According to DFT-r2SCAN, Sr3PtAl3Ge2 [P-62m] has an average atomic basin volume of strontium from Bader analysis of 18.3 Å^3, an average atomic basin volume of platinum from Bader analysis of 37.4 Å^3, an average atomic basin volume of aluminum from Bader analysis of 15.8 Å^3 and an average atomic basin volume of germanium from Bader analysis of 33.0 Å^3.

At the DFT-r2SCAN level, V2Mo3Cr [Cmmm] shows an average atomic basin volume of vanadium from Bader analysis of 10.6 Å^3, an average atomic basin volume of molybdenum from Bader analysis of 17.1 Å^3 and an average atomic basin volume of chromium from Bader analysis of 11.7 Å^3.

According to r²SCAN+rVV10, C$_{5}$H$_{7}$N$_{3}$ [No. 19] has an average atomic basin volume of carbon from Bader analysis of 9.3 Å^3, an average atomic basin volume of hydrogen from Bader analysis of 4.3 Å^3 and an average atomic basin volume of nitrogen from Bader analysis of 15.4 Å^3.

At the DFT-r2SCAN level, OsSbSe [No. 14] shows an average atomic basin volume of osmium from Bader analysis of 18.6 Å^3, an average atomic basin volume of antimony from Bader analysis of 21.5 Å^3 and an average atomic basin volume of selenium from Bader analysis of 20.3 Å^3.

According to DFT-r2SCAN, Y5Ir2Au [I4/mcm] has an average atomic basin volume of yttrium from Bader analysis of 18.0 Å^3, an average atomic basin volume of iridium from Bader analysis of 32.5 Å^3 and an average atomic basin volume of gold from Bader analysis of 40.8 Å^3.

At the DFT-r2SCAN level, Sr$_{6}$SnSi$_{2}$ [No. 71] shows an average atomic basin volume of strontium from Bader analysis of 25.2 Å^3, an average atomic basin volume of tin from Bader analysis of 66.5 Å^3 and an average atomic basin volume of silicon from Bader analysis of 44.0 Å^3.

At the DFT-r2SCAN level, MoNiIr$_{2}$ [No. 59] shows an average atomic basin volume of molybdenum from Bader analysis of 11.8 Å^3, an average atomic basin volume of nickel from Bader analysis of 10.2 Å^3 and an average atomic basin volume of iridium from Bader analysis of 16.2 Å^3.

At the r²SCAN+rVV10 level, Rb$_{2}$TeI$_{4}$ [No. 139] shows an average atomic basin volume of rubidium from Bader analysis of 29.6 Å^3, an average atomic basin volume of tellurium from Bader analysis of 40.1 Å^3 and an average atomic basin volume of iodine from Bader analysis of 52.3 Å^3.

At the DFT-r2SCAN level, Sm$_{3}$Si$_{6}$N$_{11}$ [No. 100] shows an average atomic basin volume of samarium from Bader analysis of 16.2 Å^3, an average atomic basin volume of silicon from Bader analysis of 3.1 Å^3 and an average atomic basin volume of nitrogen from Bader analysis of 16.0 Å^3.

At the r²SCAN+rVV10 level, K$_{3}$Ce$_{3}$MgSe$_{8}$ [No. 166] shows an average atomic basin volume of potassium from Bader analysis of 22.1 Å^3, an average atomic basin volume of cerium from Bader analysis of 20.0 Å^3, an average atomic basin volume of magnesium from Bader analysis of 6.6 Å^3 and an average atomic basin volume of selenium from Bader analysis of 40.2 Å^3.

At the r²SCAN+rVV10 level, Nb2PtSe4S2 [C2/m] shows an average atomic basin volume of platinum from Bader analysis of 19.8 Å^3, an average atomic basin volume of niobium from Bader analysis of 12.5 Å^3, an average atomic basin volume of selenium from Bader analysis of 25.2 Å^3 and an average atomic basin volume of sulfur from Bader analysis of 22.5 Å^3.

At the DFT-r2SCAN level, CaY2O4 [Fd-3m] shows an average atomic basin volume of calcium from Bader analysis of 14.4 Å^3, an average atomic basin volume of yttrium from Bader analysis of 12.5 Å^3 and an average atomic basin volume of oxygen from Bader analysis of 17.8 Å^3.

At the DFT-r2SCAN level, La2RuB10 [Pbam] shows an average atomic basin volume of lanthanum from Bader analysis of 18.9 Å^3, an average atomic basin volume of ruthenium from Bader analysis of 15.7 Å^3 and an average atomic basin volume of boron from Bader analysis of 8.8 Å^3.

At the DFT-r2SCAN level, La2SiO5 [P21/c] shows an average atomic basin volume of lanthanum from Bader analysis of 18.4 Å^3, an average atomic basin volume of silicon from Bader analysis of 2.9 Å^3 and an average atomic basin volume of oxygen from Bader analysis of 15.5 Å^3.

At the DFT-r2SCAN level, Pd$_{12}$Cu$_{6}$Al [No. 148] shows an average atomic basin volume of palladium from Bader analysis of 15.7 Å^3, an average atomic basin volume of copper from Bader analysis of 11.4 Å^3 and an average atomic basin volume of aluminum from Bader analysis of 6.6 Å^3.

According to r²SCAN+rVV10, ordered BeBr$_{1.5}$Cl$_{0.5}$ [No. 8] has an average atomic basin volume of beryllium from Bader analysis of 2.0 Å^3, an average atomic basin volume of bromine from Bader analysis of 38.2 Å^3 and an average atomic basin volume of chlorine from Bader analysis of 33.0 Å^3.